Calculated properties

| compound | space group | case | method | remark | result |
|---|---|---|---|---|---|
| MoNi2B4 | Immm | - | r2SCAN meta-GGA | - | shear modulus 128 GPa; Young's modulus 334 GPa; Poisson ratio 0.31; density 7.31 g/cm³; hydrostatic bulk modulus 293 GPa; universal anisotropy index 0.84 |
| VH2(111) (Fm-3m)/Pt2Te3(0001) (R-3m) | - | - | r²SCAN+rVV10 | - | work of separation 0.650 J/m²; shortest distance across 2.37 Å; contact potential -0.127 eV |
| Hg2Zn3Se2STe2 | P1 | Cm order with 46% unlike pairs | SCAN+rVV10 | - | theoretical band gap 0.18 eV |
| MgMnGe2O6 | C2/c | - | r²SCAN+U | - | energy above hull 16 meV/atom; density 4.67 g/cm³ |
| Nb6C5/In2AsP(001) | - | - | r²SCAN with HSE06 band edges | this method failed its lab check | electron barrier -0.18 eV; hole barrier 0.93 eV |
| (0001)-oriented NaHoSe2 surface | R-3m | half a layer of Na termination above Se | r²SCAN+rVV10 | 4f levels left out | tensile surface stress averaged over directions -0.4 N/m |
| Ag3VTe4 | P-43m | - | HSE06 hybrid DFT | - | theoretical band gap 1.19 eV |
| BaPdRhGe2 | F222 | - | r2SCAN meta-GGA | - | longest distance from Pd to its first shell of neighbours 2.513 Å |
| LiAuThTe3 | Cmcm | - | r²SCAN+rVV10 | - | electrons per atom (filled shells, Au 5d) 9.7; band centre from the valence band top (filled shells, Au 5d) -4.57 eV; electrons per atom (filled shells, Th 6d) 2.6; electrons per atom (filled shells, Th 5f) 0.6; band centre from the valence band top (filled shells, Th 5f) -1.56 eV; electrons per atom (filled shells, Te 5s) 1.8 |
| Mn4AlSnC2 | P-6m2 | V_C^0 center, cell size N_atoms = 32 | r²SCAN+rVV10 | not the ground state | density of states within about 0.4 eV of the Fermi level 0.480 states/eV per atom; spin polarisation near the Fermi level -37.87 %; net spin moment of the cell 42.4 μB; largest spin moment on one atom 3.053 μB |
| (110)-oriented HfRuCoAl surface | F-43m | film thickness 6.5 Å | HSE06 hybrid DFT | doubtful: it includes the strain energy of another functional's geometry | surface energy 2.71 J/m² |
| Sc2AsSe | Pmmn | - | r2SCAN meta-GGA | - | electrons per atom (filled shells, Se 4p) 4.8; band centre from the Fermi level (filled shells, Se 4p) -4.98 eV |
| VCu4ZnAl2 | P4/mmm | - | r2SCAN meta-GGA | - | nearest neighbours (Cu–Al) 2.53 Å; nearest neighbours (Cu–Zn) 2.53 Å; nearest neighbours (V–Cu) 2.60 Å |
| Na3ClI2 | Imm2 | - | DFT (PBEsol) | - | volume 38.3 Å³ per atom |
| IrCuAl4 | I422 | - | DFT (PBEsol) | - | lowest optical phonon at the zone centre (negative if imaginary) 130.2 cm⁻¹; resistivity from phonons at 300 K (in the basal plane) 15.32 μΩ cm; resistivity from phonons at 300 K (along c) 25.26 μΩ cm; electron-phonon coupling constant λ 0.510; electrons' mean free path at 300 K 6.958 nm |
| KBa3Nb4O12 | P4/mmm | V_Ba^0 center (site 3 of 3), 40-atom host supercell, chemical potentials taken from the elemental phases | vdW-DF-cx | doubtful: it includes the strain energy of another functional's geometry | formation energy 4.60 eV |